DFT results

We ran r2SCAN+rVV10 on PbYCl5 (P2_1/c, no. 14) and found that its heat of formation is -2.17 eV per atom.

We ran DFT-r2SCAN on LaNiIn4 (Cmcm, no. 63) and found that its heat of formation is -0.49 eV per atom.

We ran DFT-r2SCAN on Ba3Ge4Te (I4/mcm, no. 140) and found that its heat of formation is -0.97 eV per atom.

When LaIrGaSnSi (P4/nmm, no. 129) is calculated with DFT-r2SCAN, the heat of formation is -0.75 eV per atom.